Simulation summary

## Au5In2 in Cccm
r2SCAN-L results
density of states within about 0.4 eV of the Fermi level: 0.314 states/eV per atom

## NbB3 in R-3m
WC results
calculated band gap: 0.00 eV

## NiPdIn2 in Pmmm, Pmmm ordering
HSE results
remark: doubtful: it includes the strain energy of another functional's geometry
formation energy: -0.45 eV per atom

## film of rhombohedral Sr3P2O8(01-12) on orthorhombic La3TaO7(001)
r2SCAN+rVV10 results
shortest distance across: 2.12 Å

## Li2YbGeOS3 in Cm
r²SCAN results
nearest neighbours (Ge–O): 1.78 Å
nearest neighbours (Li–O): 1.99 Å
nearest neighbours (Ge–S): 2.21 Å
nearest neighbours (Yb–O): 2.33 Å

## Sr2TeSe5 in P21212
HSE results
calculated least direct gap: 0.57 eV
calculated band gap with spin-orbit coupling: 0.29 eV
calculated least direct gap with spin-orbit coupling: 0.51 eV

## film of hexagonal Ru(0001) on tetragonal Ti5Si4(001)
r2SCAN+rVV10 results
work of separation: 4.28 J/m²
shortest distance across: 2.27 Å
contact potential: 0.809 eV

## Ag(111) on LaInO3(100) (orthorhombic perovskite structure)
r2SCAN+rVV10 with HSE06 band edges results
electron barrier: 1.39 eV